MgS [P42/mnm], +2% biaxial strain in the (110) plane, other dimensions held | DSH | calculated VBM–CBM gap: 5.25 eV
BiCaNaRb2Se [P4/nmm] | hybrid DFT (HSE06) | calculated VBM–CBM gap: 1.67 eV
FeRuNaP2 [C2] | v2-sregTM | calculated VBM–CBM gap: 0.00 eV
LaSn2Bi [P4/mmm] | hybrid DFT (HSE06) | calculated VBM–CBM gap: 0.00 eV
SrBa2B2O6 [R-3m] | HISS | calculated VBM–CBM gap: 6.02 eV
Ag3As11 [Cm] | hybrid DFT (HSE06) | calculated VBM–CBM gap: 0.79 eV
PdRhLaGe2 [P4/nmm] | DFT (r2SCAN) | calculated VBM–CBM gap: 0.00 eV
ScCuSrTeSe2 [Cmcm] | hybrid DFT (HSE06) | calculated VBM–CBM gap: 1.14 eV